Calculated properties

DFT-PBEsol run on Sc2Ga3N5 (Imm2) finished: volume of the conventional unit cell = 249.1 Å³, number of formula units Z = 2, volume per atom = 12.45 Å³
DFT-r2SCAN run on chalcopyrite CuGaTe2 finished: volume of the conventional unit cell = 437.2 Å³, number of atoms in the cell = 16
rev-vdW-DF2 run on S6 Se2 Ta1 W3 (#44) finished: volume of the conventional unit cell = 458.3 Å³, number of formula units Z = 2
DFT-r2SCAN run on Al1 Ga3 N4 (#121) finished: volume of the conventional unit cell = 178.7 Å³, number of atoms in the cell = 16
DFT-PBEsol run on Al1 Re1 Sn1 (#107) finished: volume of the conventional unit cell = 97.32 Å³, number of atoms in the cell = 6
GFN1-xTB (tight binding) run on Ga5P4As (R3m) finished: volume of the conventional unit cell (hexagonal axes) = 683.0 Å³, number of formula units Z = 3
DFT (LDA) run on Ag1 Al4 Ni3 (#229) finished: volume of the conventional unit cell = 198.8 Å³, number of formula units Z = 2
DFT-r2SCAN run on I3 Pr8 Ru4 (#166) finished: volume of the conventional unit cell (hexagonal axes, 45 atoms) = 1485 Å³
DFT-PBEsol run on Al1 As4 Ga2 In1 (#8) finished: volume of the conventional unit cell = 384.2 Å³, number of formula units Z = 2
HSEsol run on In4 Te3 (#58) finished: volume of the conventional unit cell (28 atoms) = 876.1 Å³
rev-vdW-DF2 run on Ca6 S6 Se2 Sn1 (#225) finished: volume of the conventional unit cell = 1496 Å³, number of atoms in the cell = 60
DFT-r2SCAN run on alpha-Si3N4 (#159) finished: volume of the conventional unit cell = 292.4 Å³, number of formula units Z = 4, volume per atom = 10.44 Å³
DFT-HSE06 run on orthorhombic Ag2SO4 (#70) finished: volume of the conventional unit cell (56 atoms) = 794.6 Å³
r2SCANh run on In2Ti2O7 (C2/m) finished: volume of the conventional unit cell = 298.5 Å³, number of formula units Z = 2
DFT-PBEsol run on RhPtAgAl (F-43m) finished: volume of the conventional unit cell (16 atoms) = 237.9 Å³
DFT-PBEsol run on rock-salt ScP finished: volume of the conventional unit cell = 144.6 Å³, number of atoms in the cell = 8, volume per atom = 18.08 Å³